Calculated properties

[r2SCAN] Na2Tl (space group P-3m1): volume of the unit cell = 167.9 Å³, number of formula units Z = 2
[r2SCAN] SrCaSiS4 (space group P21/m): volume of the unit cell = 329.6 Å³, number of formula units Z = 2, volume per atom = 23.54 Å³
[PBEsol] Ca10Sc2N7 (calcium scandium nitride) (space group P-3m1): volume of the unit cell = 378.7 Å³, number of atoms in the cell = 19, volume per atom = 19.93 Å³
[PBEsol] Hf3ZrNi4Ga2Sb2 (space group C2): volume of the unit cell (24 atoms) = 417.6 Å³, volume per atom = 17.40 Å³